Simulation summary

HSE06 predicts that carbon incorporated on the nitrogen sublattice (C_N) (site 2 of 3) in YAl7N8 (Cmmm) (doped with 12.5% carbon) has a calculated widest band gap in the vicinity of the Fermi level of 3.152 eV, a calculated ε(lowest unoccupied) − ε(highest occupied) of 0.000 eV and a highest spin moment of any atom of 0.286 μB.